compound  space group  theory  result
FeB-type NiY  -  DFT (PBE)  volume of the unit cell (Z = 4) 162.3 Å³
Ti<sub>3</sub>Ra<sub>4</sub>O<sub>10</sub>  Fmm2  r2SCAN meta-GGA  volume of the unit cell (68 atoms) 1023 Å³
yttrium monochloride (YCl)  R-3m  r²SCAN+D3(BJ)  volume of the unit cell (hexagonal axes) 335.5 Å³; number of formula units Z 6
Sr2CN2F2  P-3m1  r2SCAN meta-GGA  volume of the unit cell (7 atoms) 118.1 Å³; volume per atom 16.86 Å³
akimotoite (magnesium metasilicate)  -  HSE06 hybrid DFT  volume of the unit cell (hexagonal axes, 30 atoms) 262.2 Å³; volume per atom 8.740 Å³
Zn<sub>2</sub>MgS<sub>2</sub>Te  P3m1  AM05  volume of the unit cell (6 atoms) 140.3 Å³
K2NaTa3O9  P-3m1  DFT (PBEsol)  volume of the unit cell 188.0 Å³; number of atoms in the cell 15; volume per atom 12.53 Å³
PtFeLa<sub>2</sub>Si<sub>4</sub>  Amm2  r2SCAN meta-GGA  volume of the unit cell 305.3 Å³; number of atoms in the cell 16
Cs<sub>3</sub>NiO<sub>6</sub>  P1  r²SCAN+U  volume of the unit cell 456.6 Å³; number of formula units Z 2
CaCs<sub>2</sub>P<sub>2</sub>S<sub>6</sub>  P2<sub>1</sub>/c  r²SCAN+rVV10  volume of the unit cell 633.6 Å³; number of formula units Z 2
Ni<sub>3</sub>RuGe<sub>2</sub>  Pmc2<sub>1</sub>  r2SCAN meta-GGA  volume of the unit cell 147.6 Å³; number of atoms in the cell 12
Mn<sub>2</sub>Be<sub>2</sub>Zn<sub>2</sub>Ba<sub>2</sub>As<sub>2</sub>Te<sub>5</sub>  I-4m2  r²SCAN+rVV10  volume of the unit cell 780.0 Å³; number of atoms in the cell 30; volume per atom 26.00 Å³
HfTe  I41md  r2SCAN meta-GGA  volume of the unit cell (8 atoms) 188.0 Å³
Ba<sub>2</sub>Sb<sub>2</sub>O<sub>2</sub>Te<sub>3</sub>  C2/m  MACE-MPA-0 (machine-learned potential)  volume of the unit cell (18 atoms) 548.7 Å³; volume per atom 30.49 Å³
Nb6Ga2C  P4/mmm  DFT (PBEsol)  volume of the unit cell (Z = 1) 142.2 Å³
Ga<sub>4</sub>Se<sub>3</sub>S  Cm  MACE-MPA-0+D3(BJ) (machine-learned potential)  volume of the unit cell 382.2 Å³; number of formula units Z 2; volume per atom 23.88 Å³
Ru<sub>4</sub>WTi<sub>3</sub>  P4/mmm  r2SCAN meta-GGA  volume of the unit cell 115.7 Å³; number of formula units Z 1
NiAg3  P-6m2  DFT (PBEsol)  volume of the unit cell (4 atoms) 60.56 Å³; volume per atom 15.14 Å³
pyrite-type PtBi2  Pa-3  DFT (PBE)  volume of the unit cell (Z = 4) 318.9 Å³
Ge<sub>2</sub>S<sub>3</sub>Te  Pm  BEEF-vdW  volume of the unit cell 145.4 Å³; number of atoms in the cell 6
Ti<sub>3</sub>C<sub>2</sub>  R-3c  MACE-MPA-0 (machine-learned potential)  volume of the unit cell (hexagonal axes) 357.0 Å³; number of formula units Z 6; volume per atom 11.90 Å³
zinc-blende gallium(III) arsenide  -  r²SCAN+D4  volume of the unit cell 180.2 Å³; number of formula units Z 4
Y8O3N  C222  SevenNet-0 (machine-learned potential)  volume of the unit cell 486.2 Å³; number of formula units Z 2
Mn5Ga3  P4/mmm  r2SCAN meta-GGA  volume of the unit cell (8 atoms) 112.5 Å³
IGZO (InGaZnO<sub>4</sub>)  R3m  PET-OMAD-S+D3(BJ) (machine-learned potential)  volume of the unit cell (hexagonal axes) 241.8 Å³; number of atoms in the cell 21
Ga<sub>6</sub>P<sub>3</sub>NSb<sub>2</sub>  Cm  HSE06 hybrid DFT  volume of the unit cell (24 atoms) 505.4 Å³; volume per atom 21.06 Å³
Al<sub>6</sub>Ga<sub>2</sub>Co  P-1  r2SCAN meta-GGA  volume of the unit cell 290.2 Å³; number of formula units Z 2
Au2InSnBiSb  P-4m2  r²SCAN+SOC  volume of the unit cell (6 atoms) 156.9 Å³
cubic antiperovskite Sr3GeO  Pm-3m  DFT-LDA  volume of the unit cell (5 atoms) 120.2 Å³
potassium hexafluorobismuthate  R-3  HSE06 hybrid DFT  volume of the unit cell (hexagonal axes, 24 atoms) 408.5 Å³
VTi<sub>4</sub>ZrN<sub>6</sub>  R3  r²SCAN+SOC  volume of the unit cell (hexagonal axes, 36 atoms) 351.7 Å³
RuHfSi  P-62m  DFT (PBEsol)  volume of the unit cell (Z = 3) 138.1 Å³